compound; space group; method; remark; result
GdPt3; Pm-3m; DFT-PBEsol; -; unit cell volume (Z = 1) 67.94 Å³
K2 Mn1 S2; Ibam; DFT-PBEsol; -; "volume of the unit cell (Z = 4) 524.4 Å³; volume per atom 26.22 Å³"
As1 Ga2 P1 Se6 Te2; P1; DFT-PBEsol; -; volume of the unit cell (Z = 1) 323.4 Å³
Cr1 Fe3 Se4; P-43m; DFT-PBEsol; doubtful; "unit cell volume 158.2 Å³; number of formula units Z 1"
WFeB; Fmmm; DFT-PBE; -; cell volume (Z = 8) 265.4 Å³
Al1 Mo1 P1; I4mm; DFT-r2SCAN; -; "volume of the conventional unit cell 83.10 Å³; number of atoms in the cell 6"
PdO2F5; P1; rev-vdW-DF2; -; "unit cell volume 100.9 Å³; number of formula units Z 1; volume per atom 12.61 Å³"
Cs4N6BrCl; Cmmm; PET-MAD-S 1.6 (machine-learned potential); -; "unit-cell volume 647.3 Å³; number of formula units Z 2; volume per atom 26.97 Å³"
C1 Si1; P63/mmc; RPBE; -; "unit-cell volume 34.67 Å³; number of atoms in the cell 4"
Ba2 Na1 S4 Si1 Sr2; P-42m; DFT-r2SCAN; -; "conventional cell volume 1184 Å³; number of formula units Z 4"
AlB2-type VB2; P6/mmm; DFT-r2SCAN; -; "volume of the unit cell 23.26 Å³; number of formula units Z 1; volume per atom 7.753 Å³"
Pb2TiSnO6; P4mm; MACE-MPA-0 (machine-learned potential); -; "cell volume V 135.7 Å³; number of atoms in the cell 10; volume per atom 13.57 Å³"
alpha-quartz SiO2; P3221; DFT-r2SCAN; -; "unit cell volume (9 atoms) 113.5 Å³; volume per atom 12.61 Å³"
ordered Hg0.5Zn0.5Se0.25Te0.75; Pm; Stillinger-Weber (force field); -; "unit cell volume (16 atoms) 471.1 Å³; volume per atom 29.45 Å³"
Bi6 Se1 Sn3 Te11; Cm; rev-vdW-DF2; -; "volume of the conventional unit cell 1411 Å³; number of atoms in the cell 42; volume per atom 33.59 Å³"
monoclinic Li2TiO3; -; PET-MAD-S 1.6 (machine-learned potential); -; unit-cell volume (48 atoms) 421.6 Å³
Se1 Zn1; P4/nmm; PBE+D4; -; "volume of the conventional unit cell 86.76 Å³; number of atoms in the cell 4; volume per atom 21.69 Å³"
Al1 Ga2 N4 Y1; Pm; DFT-PBEsol; -; "cell volume (8 atoms) 100.5 Å³; volume per atom 12.56 Å³"
Ba2Pd4GaSn; Pmm2; r²SCAN+rVV10; -; unit cell volume (Z = 1) 194.4 Å³
PdNi3GeSi; Pmma; DFT-r2SCAN; -; "volume of the unit cell 146.8 Å³; number of formula units Z 2"
Ca1 I2 N2; C2/m; r²SCAN+rVV10; -; "unit cell volume 338.2 Å³; number of atoms in the cell 10"
MgHfPtZn; P42/mmc; HSEsol+SOC; -; unit cell volume (Z = 2) 133.5 Å³
Ni2 Ta1 Te2; Pnma; DFT-PBE; -; volume of the unit cell (20 atoms) 414.4 Å³
Cs2RbInI4; P2/m; DFT-PBEsol; -; unit-cell volume (8 atoms) 395.7 Å³
Co4 Fe2 Ga1 Si1; R-3m; DFT-r2SCAN; -; volume of the unit cell (hexagonal axes, 24 atoms) 268.1 Å³
B1 C2 Sc2; I4/mmm; DFT-r2SCAN; -; unit-cell volume (10 atoms) 118.4 Å³
Cu2 S2 Se2 Sn1 Zn1; C2; DFT-HSE06; -; "cell volume V 348.1 Å³; number of atoms in the cell 16"
ordered Cd0.8Hg0.2Te; Imm2; Stillinger-Weber (force field); -; "volume of the conventional unit cell (20 atoms) 678.5 Å³; volume per atom 33.92 Å³"
Ag2 Hg2 O4 Pb1; P4/nbm; r²SCAN+rVV10; -; "unit cell volume (Z = 2) 304.2 Å³; volume per atom 16.90 Å³"
Cr1 Ni1 O2; P21/m; r²SCAN+U; -; conventional cell volume (8 atoms) 88.00 Å³
Ga2 Mg2 Zn15; R-3m; DFT-r2SCAN; -; "unit cell volume (hexagonal axes, 57 atoms) 884.6 Å³; volume per atom 15.52 Å³"
Al2 Sr3 Zn2; Pbcm; DFT-r2SCAN; -; "unit-cell volume 788.5 Å³; number of formula units Z 4; volume per atom 28.16 Å³"